Simulation summary

Cu3VZn2 (P4/mmm, No. 123) | r2SCAN meta-GGA | cohesive energy: 3.26 eV/atom | states at Fermi level: 0.44 per eV per atom | unenhanced Sommerfeld coefficient: 6.24 mJ/(mol K²) | density: 8.21 g/cm³
LaY15Sc4 (P4/mmm) | r2SCAN meta-GGA | cohesive energy: 4.02 eV/atom | states at Fermi level: 0.92 per eV per atom | unenhanced Sommerfeld coefficient: 43.2 mJ/(mol K²) | density: 4.28 g/cm³